According to PBE+D3(BJ), VWSe4 (P-6m2, no. 187) has a volume of the conventional unit cell of 117.4 Å³ and a number of atoms in the cell of 6.